DFT results

PET-OMAD-S (machine-learned potential) predicts that HgCd4STe4 (R3m, No. 160) has a conventional cell volume (hexagonal axes) of 968.8 Å³ and a number of formula units Z of 3.
MS2 gives BaSrSn (F-43m) a conventional cell volume of 551.6 Å³, a number of formula units Z of 4 and a volume per atom of 45.97 Å³.
r2SCAN gives In2O3 (P63/mmc, No. 194) a conventional cell volume (Z = 2) of 134.2 Å³ and a volume per atom of 13.42 Å³.
r2SCAN predicts that Ta2O5 (Cmmm, No. 65) has a conventional cell volume (14 atoms) of 193.0 Å³.
PET-OMat-S (machine-learned potential) gives Li2MgHgN2 (R3m) a conventional cell volume (hexagonal axes) of 217.3 Å³ and a number of atoms in the cell of 18.
PBEsol predicts that LuO2 (P-1) has a conventional cell volume (Z = 3) of 111.3 Å³.
PBEsol gives TiVSi2 (Cmmm, No. 65) a conventional cell volume of 107.0 Å³ and a number of formula units Z of 2.
PBEsol predicts that Cd2ScPd2 (C2/m) has a conventional cell volume of 174.0 Å³ and a number of atoms in the cell of 10.